Within r²SCAN, orthorhombic GaAuCaO4 (Pnna) is found to have a unit cell volume (Z = 4) of 353.1 Å³.
Within HSE, beta-salt of tartar is found to have a unit cell volume (24 atoms) of 385.2 Å³ and a volume per atom of 16.05 Å³.
Within PBE+D3(BJ), hexagonal TaSTe (P-6m2) is found to have a unit cell volume of 129.0 Å³ and a number of atoms in the cell of 6.
tetragonal germanium carbide (P-4m2) was studied in MS2 (remark: doubtful: it relaxed to a cell whose proportions differ from the given one's by over 8%), where its unit cell volume (Z = 4) equals 97.43 Å³.